DFT results

| Compound | Space group | Functional | Excess of the least direct gap over the band gap by DD-r2SCANH [eV] |
|---|---|---|---|
| double perovskite Sr<sub>2</sub>AlNbO<sub>6</sub> | - | DD-r2SCANH with spin-orbit coupling | 0.00 |
| Cd<sub>3</sub>SeS<sub>2</sub> | Imm2 | DD-r2SCANH with spin-orbit coupling | 0.00 |